First-principles data

HSE06 (on a learned potential's structures, which DFT didn't relax again where its forces were small, with any size correction from that potential's own relaxations, and in HSE06's lattice) gives HfVO4 [P2/c] (ion: Cu, by: interstitial, directions: 1) an Em (Cu_i, lowest-barrier path, HSE06) of 0.7 eV.